Computed values

B$_2$CLu (R-3m) by time-dependent LDA -> energy loss at the strongest EEL peak by time-dependent density functional theory 20.9 eV
Ru$_2$Si (Pnma) by time-dependent r²SCAN -> energy loss at the strongest EEL peak by time-dependent density functional theory 26.9 eV
Cs2LiAlCl6 (Fm-3m, cubic) by time-dependent LDA -> energy loss at the strongest EEL peak by time-dependent density functional theory 21.9 eV
magnesium thioaluminate (MgAl$_2$S$_4$) (R-3m) by time-dependent r²SCAN -> energy loss at the strongest EEL peak by time-dependent density functional theory 18.5 eV